Simulation summary

ZrNbO4F in P2221
functional: r²SCAN
bulk modulus: 153 GPa